First-principles data

PET-OMAD-S+D3(BJ) (machine-learned potential) predicts that ordered Hf0.5Zr0.5Cl4 in #3 has a volume of the unit cell (10 atoms) of 255.0 Å³ and a volume per atom of 25.50 Å³. GGA-PBEsol gives Ca3CrReSe7 in #107 a volume of the unit cell of 574.8 Å³ and a number of formula units Z of 2. EAM (force field) predicts that MgAl4 in #2 (remark: doubtful) has a volume of the unit cell (Z = 1) of 87.15 Å³ and a volume per atom of 17.43 Å³. r²SCAN gives CsTlPdF6 in #216 a volume of the unit cell of 660.6 Å³, a number of atoms in the cell of 36 and a volume per atom of 18.35 Å³. MACE-MPA-0 (machine-learned potential) gives PtCu2Al in #123 a volume of the unit cell of 53.21 Å³, a number of formula units Z of 1 and a volume per atom of 13.30 Å³. HSEsol gives ZrPtO4 in #109 a volume of the unit cell (24 atoms) of 276.9 Å³ and a volume per atom of 11.54 Å³. HSE06+D3 gives Pb2ZnI6 in #162 a volume of the unit cell (Z = 1) of 369.5 Å³. SCAN predicts that In(OH)3 (indium(III) hydroxide) in #148 has a volume of the unit cell (hexagonal axes) of 752.6 Å³ and a number of formula units Z of 12. r²SCAN predicts that MnPdAs in #62 has a volume of the unit cell (12 atoms) of 192.4 Å³. LDA predicts that KInSe2 in C2/c has a volume of the unit cell of 1905 Å³ and a number of formula units Z of 16. GGA-PBE gives BaSn in #63 a volume of the unit cell of 321.9 Å³ and a number of formula units Z of 4. MS2 gives Ge5Sn in #156 a volume of the unit cell (Z = 1) of 148.2 Å³ and a volume per atom of 24.69 Å³. r²SCAN gives CaTeO4 (calcium tellurate) in #60 a volume of the unit cell of 332.4 Å³, a number of formula units Z of 4 and a volume per atom of 13.85 Å³. GGA-PBEsol predicts that RbNdO2 in #166 has a volume of the unit cell (hexagonal axes, Z = 3) of 215.2 Å³. LDA gives K2PtSeS in #47 a volume of the unit cell of 239.1 Å³ and a number of atoms in the cell of 10. r²SCAN gives ScRh2Sn in #123 a volume of the unit cell of 65.96 Å³ and a number of atoms in the cell of 4. r²SCAN predicts that BaMg2AgAu in I4mm has a volume of the unit cell of 258.8 Å³, a number of formula units Z of 2 and a volume per atom of 25.88 Å³. MACE-MPA-0 (machine-learned potential) predicts that Rh2CoPtAl4 in #123 has a volume of the unit cell of 106.7 Å³ and a number of formula units Z of 1. GGA-PBE gives V10ZnSn7 in P-31m a volume of the unit cell of 304.4 Å³ and a number of atoms in the cell of 18. r²SCAN predicts that MgZnPI in #33 has a volume of the unit cell of 474.7 Å³, a number of formula units Z of 4 and a volume per atom of 29.67 Å³. HSE predicts that MgInAlTe4 in #82 has a volume of the unit cell (14 atoms) of 479.4 Å³. r²SCAN predicts that ZrHfSi2O8 in #44 has a volume of the unit cell (24 atoms) of 245.3 Å³. GGA-PBEsol predicts that ordered In0.5Ga0.5As in #123 has a volume of the unit cell (4 atoms) of 83.17 Å³. r²SCAN predicts that La4Rh3 in #166 has a volume of the unit cell (hexagonal axes, 21 atoms) of 542.0 Å³. GGA-PBEsol predicts that LiTiZr2O6 in I4/m has a volume of the unit cell (Z = 2) of 198.8 Å³. SevenNet-0 (machine-learned potential) gives In4BAs4Sb in #160 a volume of the unit cell (hexagonal axes, 30 atoms) of 823.8 Å³ and a volume per atom of 27.46 Å³. r²SCAN gives Na2Al2ZrS6 in #12 a volume of the unit cell (Z = 2) of 448.6 Å³. r2SCAN+rVV10 predicts that Pm2Br5 in #11 has a volume of the unit cell (Z = 2) of 422.7 Å³. r²SCAN gives Ga2V5S8 in #1 a volume of the unit cell (Z = 1) of 268.5 Å³. GGA-PBEsol gives MgSn2Se3 in #71 a volume of the unit cell (12 atoms) of 296.0 Å³ and a volume per atom of 24.67 Å³. HSEsol gives thenardite (Na2SO4) in Fddd a volume of the unit cell (56 atoms) of 693.3 Å³. PET-MAD-S 1.6 (machine-learned potential) predicts that AlGa3P4 in #215 has a volume of the unit cell of 162.5 Å³, a number of formula units Z of 1 and a volume per atom of 20.32 Å³.